{"formula": "C2 Cs2", "sg": "P-62m", "xc": "DFT-r2SCAN", "E above hull [meV per atom]": 237, "cohesive energy [eV/atom]": 3.96, "density ρ [g/cc]": 3.77}
{"formula": "Ag1 F11 Sb2", "sg": "I4/mcm", "xc": "DFT-r2SCAN", "E above hull [meV per atom]": 18, "cohesive energy [eV/atom]": 3.54, "density ρ [g/cc]": 4.25, "ΔHf (incl. SOC) [eV/atom]": -2.274}
{"formula": "Ce2 Cl3 I3", "sg": "P-6", "xc": "r²SCAN+U", "E above hull [meV per atom]": 29, "density ρ [g/cc]": 4.95}
{"formula": "KCmS4", "sg": "P4/nbm", "xc": "DFT-r2SCAN", "E above hull [meV per atom]": 7, "cohesive energy [eV/atom]": 4.12, "density ρ [g/cc]": 4.79, "net magnetic moment [μB per formula unit]": 0.00, "ΔHf (incl. SOC) [eV/atom]": -1.367}
{"formula": "Br6 Pu1 Rb1 Sn1", "sg": "P312", "xc": "r²SCAN+U", "E above hull [meV per atom]": 16, "density ρ [g/cc]": 4.16}
{"formula": "InSbO3", "sg": "R3m", "xc": "DFT-r2SCAN", "E above hull [meV per atom]": 78, "cohesive energy [eV/atom]": 4.24, "density ρ [g/cc]": 5.99, "ΔHf (incl. SOC) [eV/atom]": -1.543}
{"formula": "I6 Mn2 Ni1", "sg": "C2/m", "xc": "r²SCAN+U+rVV10", "E above hull [meV per atom]": 10, "density ρ [g/cc]": 5.25, "ΔHf (incl. SOC) [eV/atom]": -0.633}